Calculated properties

| formula | theory | remark | clamped-ion relative permittivity | ε_s |
|---|---|---|---|---|
| amorphous lanthanum scandium oxynitride (La₀.₉₅Sc₀.₀₅O₁.₁₁N₀.₂₆) | r2SCAN+rVV10 | a learned potential made the glass | 4.88 | 28.8 |
| a-ZnInSnOx (Zn:In:Sn = 64:18:18) | r2SCAN+rVV10 | a learned potential made the glass | 4.40 | 15.3 |
| a-O-Ta (28.6 at.% Ta, balance O) | r2SCAN+rVV10 | a learned potential made the glass | 4.37 | 23.5 |
| amorphous Hf64Al36 oxynitride with 47% N | r2SCAN+rVV10 | a learned potential made the glass | 5.17 | 20.6 |
| amorphous Al62Hf24Mg14 oxide | r2SCAN+rVV10 | a learned potential made the glass | 3.21 | 11.4 |
| a-Se₀.₄₂As₀.₃₅Ge₀.₂₃ | r2SCAN+rVV10 | a learned potential made the glass | 8.64 | 12.0 |